Simulation summary

Within r2SCAN+U, BaErFe4O7 (C2) is found to have an electrons per atom (filled shells, Ba 5p) of 5.9, a band centre from the valence band top (filled shells, Ba 5p) of -12.89 eV, an electrons per atom (filled shells, Er 5d) of 1.2, a band centre from the valence band top (filled shells, Er 5d) of -4.54 eV, an electrons per atom (filled shells, Fe 3d) of 6.1 and a band centre from the valence band top (filled shells, Fe 3d) of -4.67 eV.
AgP2HS6 (#15) was studied in r2SCAN, where its electrons per atom (filled shells, Ag 4d) equals 9.8, its band centre from the valence band top (filled shells, Ag 4d) equals -2.80 eV, its electrons per atom (filled shells, P 3p) equals 2.8, its electrons per atom (filled shells, H 1s) equals 0.6, its band centre from the valence band top (filled shells, H 1s) equals -6.26 eV and its electrons per atom (filled shells, S 3p) equals 4.5.
CrBiCa2O6 (#36) was studied in r2SCAN+U, where its electrons per atom (filled shells, Bi 6s) equals 1.7, its band centre from the valence band top (filled shells, Bi 6s) equals -8.98 eV, its electrons per atom (filled shells, Bi 6p) equals 1.4, its band centre from the valence band top (filled shells, Bi 6p) equals -4.32 eV, its electrons per atom (filled shells, Cr 3d) equals 4.0 and its band centre from the valence band top (filled shells, Cr 3d) equals -4.83 eV.
Sr4Au2In5 (P2/m) was studied in r2SCAN, where its electrons per atom (filled shells, Au 5d) equals 9.8, its band centre from the Fermi level (filled shells, Au 5d) equals -4.64 eV, its electrons per atom (filled shells, In 5s) equals 1.4, its band centre from the Fermi level (filled shells, In 5s) equals -5.16 eV, its electrons per atom (filled shells, In 5p) equals 2.4 and its band centre from the Fermi level (filled shells, In 5p) equals -1.89 eV.
quadruple perovskite Mn7BiO12 (#8) was studied in r2SCAN+U, where its electrons per atom (filled shells, Bi 6s) equals 1.8, its band centre from the Fermi level (filled shells, Bi 6s) equals -10.11 eV, its electrons per atom (filled shells, Bi 6p) equals 1.3, its band centre from the Fermi level (filled shells, Bi 6p) equals -5.24 eV, its electrons per atom (filled shells, Mn 3d) equals 4.9 and its band centre from the Fermi level (filled shells, Mn 3d) equals -4.61 eV.
Within r2SCAN+rVV10, Hg3AsSe4I (#186) is found to have an electrons per atom (filled shells, Hg 5d) of 9.9, a band centre from the valence band top (filled shells, Hg 5d) of -6.27 eV, an electrons per atom (filled shells, As 4s) of 1.8, a band centre from the valence band top (filled shells, As 4s) of -10.24 eV, an electrons per atom (filled shells, As 4p) of 2.9 and an electrons per atom (filled shells, Se 4p) of 4.6.
Within r2SCAN+rVV10, HgSe (mercury selenide) (#223) is found to have an electrons per atom (filled shells, Hg 5d) of 10, a band centre from the Fermi level (filled shells, Hg 5d) of -6.57 eV, an electrons per atom (filled shells, Se 4p) of 4.9 and a band centre from the Fermi level (filled shells, Se 4p) of -2.43 eV.
AuAsSe4 (#2) was studied in r2SCAN+rVV10, where its electrons per atom (filled shells, Au 5d) equals 9.3, its band centre from the valence band top (filled shells, Au 5d) equals -4.46 eV, its electrons per atom (filled shells, As 4s) equals 1.5, its band centre from the valence band top (filled shells, As 4s) equals -12.40 eV, its electrons per atom (filled shells, As 4p) equals 2.9 and its electrons per atom (filled shells, Se 4p) equals 4.3.
ReSrKH9 (#62) was studied in r2SCAN, where its electrons per atom (filled shells, K 3p) equals 6.0, its band centre from the Fermi level (filled shells, K 3p) equals -16.09 eV, its electrons per atom (filled shells, Re 5d) equals 6.1, its band centre from the Fermi level (filled shells, Re 5d) equals -6.16 eV, its electrons per atom (filled shells, H 1s) equals 1.2 and its band centre from the Fermi level (filled shells, H 1s) equals -6.31 eV.
Within r2SCAN, Ra3Tc2O8 (R-3m) is found to have an electrons per atom (filled shells, Tc 4d) of 4.7, a band centre from the valence band top (filled shells, Tc 4d) of -5.08 eV, an electrons per atom (filled shells, O 2p) of 5.0 and a band centre from the valence band top (filled shells, O 2p) of -4.47 eV.
Au3CsSe2 (#164) was studied in r2SCAN+rVV10, where its electrons per atom (filled shells, Cs 5p) equals 6.0, its band centre from the valence band top (filled shells, Cs 5p) equals -8.50 eV, its electrons per atom (filled shells, Au 5d) equals 9.6, its band centre from the valence band top (filled shells, Au 5d) equals -3.29 eV, its electrons per atom (filled shells, Se 4p) equals 4.6 and its band centre from the valence band top (filled shells, Se 4p) equals -3.13 eV.
Within r2SCAN+rVV10, InSnSe2 (I4mm) is found to have an electrons per atom (filled shells, Se 4p) of 4.5 and a band centre from the Fermi level (filled shells, Se 4p) of -3.62 eV.